According to the study of adsorption in HSE06 (starting from r2SCAN's structures), a La$_{2}$CuInSe$_{5}$(015) slab (space group Pnma) has an adsorption energy of O by HSE06 of 1.00 eV, an adsorption energy of S by HSE06 of -0.03 eV and an adsorption energy of O less that of S by HSE06 of 1.03 eV.